Computed values

HfTi3C2Sb2 (space group P3m1) / r2SCAN meta-GGA / shortest Ti–C distance: 2.18 angstrom / shortest Hf–C distance: 2.26 angstrom / shortest Ti–Sb distance: 2.88 angstrom
IrLaRh (space group Imma) / PBEsol + SOC / phonon energy ħω below which 50% of the resistivity ρ(77 K) arises: 12 meV
AsNaO₅Sn (space group C2/c) / r2SCAN meta-GGA / ΔE(VB1–VB2): 0.17 eV
Al₃Co₄Ni (space group P4mm), +2.25% shear deformation between [001] and [100] / EAM (force field) (remark: doubtful: it relaxed to a cell whose proportions differ from the given one's by over 8%) / E_strained − E_unstrained: 2.600 meV atom⁻¹ / shearing stress (τ): 3.121 GPa
Na (110) on ZrO2-terminated cubic perovskite-structured BaZrO₃ (001) / r2SCAN+rVV10 / interlayer distance at the interface: 2.03 angstrom
GdLiSi₂ (space group Pnma) / r2SCAN meta-GGA / heat of formation: -0.6 eV per atom
Zr3TiSb4 (space group P-3m1) / r2SCAN+SOC (remark: doubtful: it includes the strain energy of another functional's geometry) / heat of formation: -0.7 eV per atom
Al₂KRbSn₂ (space group P4mm) / r2SCAN meta-GGA / bare intraband plasma frequency ħω_p: 2.77 eV / unscreened plasma energy (minimum over polarisation directions): 0.23 eV / lowest plasmon excitation energy: 10.35 eV / solar-weighted absorptance of an optically thick sample: 57 % / luminous transmittance of a 10 nm thick film: 20 % / hyperbolic window width: 0.41 eV